DFT results

[r2SCAN+rVV10] a-Zn₂₁Sn₁₉.₄O₅₉.₇ (remark: a learned potential made the glass): vibrational entropy S_vib at room temperature = 2.57 k_B per atom, zero-point energy (ZPE) = 63.7 meV per atom
[r2SCAN+rVV10] a-AgGeSbSe (atomic ratio Ag:Ge:Sb:Se = 7:7:25:61) (remark: a learned potential made the glass): vibrational entropy S_vib at room temperature = 5.36 k_B per atom, zero-point energy (ZPE) = 22.8 meV per atom
[r2SCAN+rVV10] a-Si₂₉.₁Al₅.₁O₆₅.₈ (remark: a learned potential made the glass): vibrational entropy S_vib at room temperature = 1.68 k_B per atom, zero-point energy (ZPE) = 103 meV per atom
[r2SCAN+rVV10] a-GeAsSe (atomic ratio Ge:As:Se = 10:17:73) (remark: a learned potential made the glass): vibrational entropy S_vib at room temperature = 5.08 k_B per atom, zero-point energy (ZPE) = 26.5 meV per atom
[DFT (r2SCAN)] amorphous Ca59Zr20Mg16P5 (remark: a learned potential made the glass; the alloy has partly unmixed): vibrational entropy S_vib at room temperature = 4.74 k_B per atom, zero-point energy (ZPE) = 25.0 meV per atom
[r2SCAN+rVV10] amorphous Al48Zr31La21 oxide (remark: a learned potential made the glass): vibrational entropy S_vib at room temperature = 2.15 k_B per atom, zero-point energy (ZPE) = 74.7 meV per atom
[r2SCAN+rVV10] a-In₂₄.₄Ga₁₅.₆O₆₀ (remark: a learned potential made the glass): vibrational entropy S_vib at room temperature = 2.56 k_B per atom, zero-point energy (ZPE) = 64.1 meV per atom
[DFT (r2SCAN)] amorphous Co64P22Nb14 (remark: a learned potential made the glass): vibrational entropy S_vib at room temperature = 3.32 k_B per atom, zero-point energy (ZPE) = 41.4 meV per atom
[r2SCAN+rVV10] a-Ga₃₈.₄Mg₂O₅₉.₆ (remark: a learned potential made the glass): vibrational entropy S_vib at room temperature = 2.27 k_B per atom, zero-point energy (ZPE) = 71.5 meV per atom
[r2SCAN+rVV10] amorphous Zr67Hf33 oxide (remark: a learned potential made the glass): vibrational entropy S_vib at room temperature = 2.31 k_B per atom, zero-point energy (ZPE) = 68.1 meV per atom
[r2SCAN+rVV10] a-Hf₂₁.₄La₁₄.₃O₆₄.₃ (remark: a learned potential made the glass): vibrational entropy S_vib at room temperature = 2.74 k_B per atom, zero-point energy (ZPE) = 60.2 meV per atom
[r2SCAN+rVV10] amorphous Ge20Ag11Se47S22 (remark: a learned potential made the glass): vibrational entropy S_vib at room temperature = 4.73 k_B per atom, zero-point energy (ZPE) = 30.1 meV per atom
[r2SCAN+rVV10] a-Hf₂₇.₇Zr₅.₇O₆₆.₇ (remark: a learned potential made the glass): vibrational entropy S_vib at room temperature = 2.43 k_B per atom, zero-point energy (ZPE) = 67.6 meV per atom
[r2SCAN+rVV10] a-Si₃₁.₃Ge₂O₆₆.₇ (remark: a learned potential made the glass; the cells have voids): vibrational entropy S_vib at room temperature = 1.71 k_B per atom, zero-point energy (ZPE) = 104 meV per atom
[r2SCAN+rVV10] amorphous Ge21In15Te64 (remark: a learned potential made the glass): vibrational entropy S_vib at room temperature = 5.75 k_B per atom, zero-point energy (ZPE) = 19.3 meV per atom
[r2SCAN+rVV10] a-Si₂₁.₂La₁₀Zr₇.₃O₃₉.₉N₂₁.₅ (remark: a learned potential made the glass): vibrational entropy S_vib at room temperature = 2.06 k_B per atom, zero-point energy (ZPE) = 86.0 meV per atom
[r2SCAN+rVV10] a-Nb₁₄.₅Ti₁₁.₇Si₄.₆O₆₉.₁ (remark: a learned potential made the glass): vibrational entropy S_vib at room temperature = 2.16 k_B per atom, zero-point energy (ZPE) = 77.6 meV per atom
[r2SCAN+rVV10] a-GeSbSe (atomic ratio Ge:Sb:Se = 19:25:56) (remark: a learned potential made the glass): vibrational entropy S_vib at room temperature = 5.16 k_B per atom, zero-point energy (ZPE) = 24.2 meV per atom
[r2SCAN+rVV10] a-Si:H (58 at.% Si and 42 at.% H, mass density 2.048 g cm⁻³) (remark: a learned potential made the glass): vibrational entropy S_vib at room temperature = 1.74 k_B per atom, zero-point energy (ZPE) = 124 meV per atom
[r2SCAN+rVV10] a-C:H (52 at.% C and 48 at.% H, mass density 1.716 g cm⁻³) (remark: a learned potential made the glass): vibrational entropy S_vib at room temperature = 0.669 k_B per atom, zero-point energy (ZPE) = 236 meV per atom
[r2SCAN+rVV10] amorphous Si76Mg24 oxide (remark: a learned potential made the glass): vibrational entropy S_vib at room temperature = 1.76 k_B per atom, zero-point energy (ZPE) = 98.9 meV per atom
[r2SCAN+rVV10] a-Ti₂₀.₃Nb₇.₉Lu₄.₆O₆₇.₂ (remark: a learned potential made the glass): vibrational entropy S_vib at room temperature = 2.20 k_B per atom, zero-point energy (ZPE) = 72.5 meV per atom
[r2SCAN+rVV10] a-Al₂₀.₃La₁₄.₁Ba₇O₅₈.₆ (remark: a learned potential made the glass): vibrational entropy S_vib at room temperature = 2.57 k_B per atom, zero-point energy (ZPE) = 68.7 meV per atom
[r2SCAN+rVV10] amorphous aluminum magnesium silicon oxide (Al₀.₆₈Mg₀.₂₂Si₀.₁O₁.₄₄) (remark: a learned potential made the glass): vibrational entropy S_vib at room temperature = 1.65 k_B per atom, zero-point energy (ZPE) = 89.6 meV per atom
[r2SCAN+rVV10] a-Al₁₈.₄B₁₃.₃Si₇.₄O₅₇.₈N₃ (remark: a learned potential made the glass): vibrational entropy S_vib at room temperature = 1.55 k_B per atom, zero-point energy (ZPE) = 107 meV per atom
[r2SCAN+rVV10] amorphous Si84H8N8 at 2.337 g/cm³ (remark: a learned potential made the glass): vibrational entropy S_vib at room temperature = 2.20 k_B per atom, zero-point energy (ZPE) = 76.1 meV per atom
[r2SCAN+rVV10] a-Si₂₃.₅Ca₅.₂Zn₄.₅B₄.₁O₆₂.₈ (remark: a learned potential made the glass): vibrational entropy S_vib at room temperature = 1.92 k_B per atom, zero-point energy (ZPE) = 97.6 meV per atom
[r2SCAN+rVV10] a-SiN₁.₂₂₂ (mass density 2.714 g cm⁻³) (remark: a learned potential made the glass): vibrational entropy S_vib at room temperature = 1.27 k_B per atom, zero-point energy (ZPE) = 104 meV per atom
[DFT (r2SCAN)] a-WMoN (atomic ratio W:Mo:N = 56:5:39) (remark: a learned potential made the glass): vibrational entropy S_vib at room temperature = 3.09 k_B per atom, zero-point energy (ZPE) = 55.8 meV per atom
[r2SCAN+rVV10] a-SiN:H (30 at.% Si, 30 at.% N and 40 at.% H, mass density 2.188 g cm⁻³) (remark: a learned potential made the glass): vibrational entropy S_vib at room temperature = 1.098 k_B per atom, zero-point energy (ZPE) = 162 meV per atom
[r2SCAN+rVV10] amorphous Ge29Sb18S53 (remark: a learned potential made the glass): vibrational entropy S_vib at room temperature = 4.15 k_B per atom, zero-point energy (ZPE) = 35.2 meV per atom
[r2SCAN+rVV10] a-Sb-Te-Si (37 at.% Te and 20 at.% Si, balance Sb) (remark: a learned potential made the glass): vibrational entropy S_vib at room temperature = 5.26 k_B per atom, zero-point energy (ZPE) = 25.7 meV per atom